Calculated properties

Calculations on Sc8CTe3S3 (space group R-3m) with r²SCAN (remark: metallic, and in good metals electrons carry most of the heat) yield a Pugh's ratio B/G of 1.47, a longitudinal sound velocity of 5.68 km s⁻¹, a S-wave velocity V_S of 3.39 km s⁻¹, an average sound velocity of 3.75 km s⁻¹, a Debye characteristic temperature of 400 K and a minimum lattice thermal conductivity of 0.89 W/(m·K).
Calculations on the Ti-Co-Rh-Cu compound TiCoRhCu (space group Pmmm) with r²SCAN yield an optical dielectric constant (real part, 633 nm) of 9.2 and an Im(ε) at 633 nm of 50.
Calculations on the Sc-Zr-Ru-Ir compound ScZrRuIr (space group F-43m) with GGA-PBEsol yield a lowest q = 0 optical phonon frequency ν_opt (minus sign if imaginary) of 163.0 cm^-1, an electron-phonon coupling strength λ of 0.162 and an electronic mean free path at T = 300 K of 25.62 nm.
Calculations on Ce3SbAs2 (space group Immm) with r2SCAN+rVV10 (remark: the magnetic order is undecided) yield a site magnetic moment (max.) of 0.97 Bohr magnetons, a μ_0M of 0.00 T, a magnitude of the spin polarization at the Fermi level of 0.00 % and a FM stabilisation energy against the most favourable competing order of -1 meV per magnetic atom.
With r²SCAN, we obtain for manganese cobalt platinum nitride (Mn2CoPtN) (space group P4/mmm) a fractional change in magnetic moment per fractional change in volume of 0.82 and a bulk modulus of elasticity of 161 GPa.
Calculations on the Mg-Cu compound Mg5Cu3 (space group Cmmm) with HSE yield a computed band gap of 0.00 eV.
Calculations on barium lanthanum zinc silicide (BaLaZn2Si2) (space group P-3m1) ((0001) plane strained biaxially by +2%) with HSE yield a lowest q = 0 optical phonon frequency ν_opt (minus sign if imaginary) of 71.36 cm^-1.
With PET-OMat-S (machine-learned potential), we obtain for ordered Ta0.5Nb2.5Co (space group I4/mmm) a bulk elastic modulus of 180 GPa.
With GGA-PBEsol, we obtain for the Hf-Ti-Pt-Bi compound HfTi2Pt4Bi4 (space group I-42m) a lowest q = 0 optical phonon frequency ν_opt (minus sign if imaginary) of 62.42 cm^-1.
Calculations on ScGeTe4 (space group Cmc21) with HSE yield a computed band gap of 0.00 eV.
Calculations on the Ti-Mn-Pd compound TiMn2Pd8 (space group C2/m) with r²SCAN yield a ΔH_f of -0.46 eV per atom.
With PET-OMat-S (machine-learned potential), we obtain for the Mg-Co-Zn-Cu compound Mg2CoZnCu2 (space group C2/m) a polycrystalline shear modulus in the Voigt-Reuss-Hill approximation of 46.06 GPa, a VRH Young's modulus of 118.3 GPa, a maximum zone-centre vibrational frequency of the computational cell of 312.3 cm^-1, an alloy formation enthalpy from the R-3m parent compounds Mg2CoZn3 and Mg2CoCu3 of -18.80 meV atom⁻¹, a ν_H of 0.284 and a polycrystalline longitudinal elastic wave velocity v_l of 5.152 km s⁻¹.
Calculations on strontium lanthanum iron oxide (SrLa2Fe2O7) (space group I4mm) with HSE yield a high-frequency dielectric constant of 4.88, a n of 2.21, a linear birefringence of 0.009, a reflectivity below the band gap of 0.142 and a clamped-ion polarisability of 20.9 Å³ per formula unit.
Calculations on Li_Ag in Au-Ag-In compound AuAgIn4 (space group P4/mmm) (1 in every 4 substituted) with HSE yield a ΔE_sub of -0.10 eV.
Calculations on the Y-Co-Ni compound Y2CoNi9 (space group Immm) with r²SCAN yield an elastic shear modulus of 74 GPa and an elastic modulus of 193 GPa.
Calculations on dysprosium iridium germanide (DyIrGe2) (space group Immm) with r²SCAN yield a ρλ along the worst axis of 52.7 ×10⁻¹⁶ Ω m².
Calculations on BiPoCl (space group P3m1) with r2SCAN+rVV10 yield a computed E_g (1L) of 1.68 eV.
With r2SCAN+rVV10, we obtain for strontium platinum antimonide (Sr2PtSb2) (space group C2/m) a mean Sr Bader volume of 20.2 Å3, a mean Pt Bader volume of 31.2 Å3 and a mean Sb Bader volume of 37.4 Å3.
With HSE, we obtain for the Ti-Ga compound Ti4Ga3 (space group P6/mmm) a lowest q = 0 optical phonon frequency ν_opt (minus sign if imaginary) of 128.2 cm^-1.
With r2SCAN shifted to the HSE06 gap, we obtain for LaRuSbO6 (space group P312) a real part of the refractive index at 589 nm with the electric field perpendicular to c of 2.37 and a real part of the refractive index for E ∥ c at 589 nm of 2.08.
Calculations on a film of titanium disilicide (010) (Fddd) on beryllium oxide (11-20) with r2SCAN+rVV10 (remark: this method failed a lab check: work of separation) yield a work of separation of 0.632 J/m².
With r²SCAN, we obtain for Sr2BiPoO6 (space group P21/c) a ρλ along the worst axis of 35.2 ×10⁻¹⁶ Ω m².
With r²SCAN, we obtain for ZrSc7Sb4 (space group I-42m) a lowest q = 0 optical phonon frequency ν_opt (minus sign if imaginary) of 91.15 cm^-1.
Calculations on magnesium mercury aluminum telluride (Mg4HgAl2Te8) (space group I-4m2) with an estimate of the branch point (r2SCAN+rVV10) yield a charge neutrality level (CNL) measured from the top of the valence band of 1.09 eV.